Crystal, Symmetry, Functional, Remark, Result
amorphous Ti50Zr36Si14 oxide, -, r²SCAN+rVV10, a learned potential made the glass, "constant-volume specific heat (harmonic approximation, 100 K) 0.212 J/g·K; constant-volume specific heat (harmonic approximation, 150 K) 0.341 J/g·K; constant-volume specific heat (harmonic approximation, 200 K) 0.443 J/g·K; constant-volume specific heat (harmonic approximation, 250 K) 0.521 J/g·K; constant-volume specific heat (harmonic approximation, 300 K) 0.579 J/g·K; constant-volume specific heat (harmonic approximation, 400 K) 0.657 J/g·K"
YMg2Ag3, P4/mmm, DFT (r2SCAN), -, Y 4d partial density of states at the Fermi level per eV per Y atom 0.93; Ag 4d partial density of states at the Fermi level per eV per Ag atom 0.040